r²SCAN run on monoclinic Gd3(BO3)2F3 [C2/c], at 600 kelvin finished: lattice thermal conductivity (a) = 1.2 W/(m K), lattice thermal conductivity (b) = 1.3 W/(m K), lattice thermal conductivity (c) = 1.4 W/(m K)
r²SCAN run on orthorhombic calcium ruthenium trioxide (CaRuO3) [Pnma], at 300 kelvin (remark: metallic, and in good metals electrons carry most of the heat; the lattice part leaves out scattering by electrons, so may be too high) finished: lattice thermal conductivity (a) = 9.2 W/(m K), lattice thermal conductivity (b) = 8.8 W/(m K), lattice thermal conductivity (c) = 8.1 W/(m K)